Formula & Space group & Method & C–Br nearest-neighbor distance [Å] \\
\hline
C$_{17}$H$_{13}$BrN$_4$O$_2$S & P$\bar{1}$ & r²SCAN+rVV10 & 1.90 \\